First-principles data

Mg2SeTe (I-42d); r²SCAN; formation energy: -1.3 eV/atom
tetragonal uranium nitride chloride (P4/nmm), +2% uniaxial strain parallel to [001]; r²SCAN (remark: doubtful); density of states within about 0.2 eV of the Fermi level: 0.503 states/eV per atom; spin polarisation near the Fermi level: 100 %